Calculated properties

Task: estimate the r2SCAN + SOC result for conduction-band electrons in ordered GeTe0.5Se0.5 in #26 (remark: The undoped crystal's own electrons and holes change the coefficient by 10 μV/K or more up to 10¹⁹ per cm³ at 600 K and up to 10²⁰ at 900 K, and the second set's often at heavier doping and lower temperature too. Those values, of which some even have their sign reversed, hang on the gap, and on giving electrons and holes the same relaxation time. r2SCAN usually makes a gap too narrow. HSE06 gives these bands a gap of 0.36 eV).
Answer: absolute Seebeck coefficient S(T = 600 K) at doping level N = 1e+19 cm⁻³ -236 μV K⁻¹, absolute Seebeck coefficient S(T = 600 K) at doping level N = 1e+20 cm⁻³ -171 μV K⁻¹ and absolute Seebeck coefficient S(T = 600 K) at doping level N = 1e+21 cm⁻³ -68 μV K⁻¹

Q: What does r2SCAN + SOC give for conduction-band electrons in lithium pyrosilicate in #113?
A: The absolute Seebeck coefficient S(T = 600 K) at doping level N = 1e+18 cm⁻³ is -528 μV K⁻¹, the absolute Seebeck coefficient S(T = 600 K) at doping level N = 1e+19 cm⁻³ is -332 μV K⁻¹, the absolute Seebeck coefficient S(T = 600 K) at doping level N = 1e+20 cm⁻³ is -150 μV K⁻¹ and the absolute Seebeck coefficient S(T = 600 K) at doping level N = 1e+21 cm⁻³ is -46 μV K⁻¹.

Task: estimate the r2SCAN + SOC result for conduction-band electrons in Ba2Cu2HfSe5 in #12 (remark: The undoped crystal's own electrons and holes change the coefficient by 10 μV/K or more up to 10¹⁸ per cm³ at 300 K, up to 10¹⁹ at 600 K and up to 10²⁰ at 900 K, and the second set's often at heavier doping and lower temperature too. Those values hang on the gap, and on giving electrons and holes the same relaxation time. r2SCAN usually makes a gap too narrow. HSE06 gives these bands a gap of 0.67 eV).
Answer: absolute Seebeck coefficient S(T = 600 K) at doping level N = 1e+18 cm⁻³ -103 μV K⁻¹, absolute Seebeck coefficient S(T = 600 K) at doping level N = 1e+19 cm⁻³ -222 μV K⁻¹, absolute Seebeck coefficient S(T = 600 K) at doping level N = 1e+20 cm⁻³ -176 μV K⁻¹ and absolute Seebeck coefficient S(T = 600 K) at doping level N = 1e+21 cm⁻³ -44 μV K⁻¹

Q: What does r2SCAN+U + SOC give for electrons in Ca2W3O8 in Cm?
A: The absolute Seebeck coefficient S(T = 600 K) at doping level N = 1e+18 cm⁻³ is -801 μV K⁻¹, the absolute Seebeck coefficient S(T = 600 K) at doping level N = 1e+19 cm⁻³ is -603 μV K⁻¹, the absolute Seebeck coefficient S(T = 600 K) at doping level N = 1e+20 cm⁻³ is -404 μV K⁻¹ and the absolute Seebeck coefficient S(T = 600 K) at doping level N = 1e+21 cm⁻³ is -203 μV K⁻¹.